Simulation summary

compound, symmetry, system, method, quasiparticle renormalization factor Z at EF from G₀W₀ on top of r²SCAN, band narrowing at EF from r2SCAN to G0W0 [%], width of the occupied bands in r²SCAN-based single-shot GW [eV]
Ba2GaN2, #139, start: r²SCAN, G0W0 from r2SCAN, 0.65, -1, 0.78